r2SCANh gives zircon-type LuO4V (remark: the highest of several in any direction) a LO phonon at Γ of 992 cm⁻¹.
revPBE+D3 predicts that corundum-type Cr2O3 (remark: the highest of several in any direction) has a LO phonon at Γ of 665 cm⁻¹.
B3LYP predicts that cubic O7P2Si in Pa-3 (remark: the highest of several) has a LO phonon at Γ of 1339 cm⁻¹.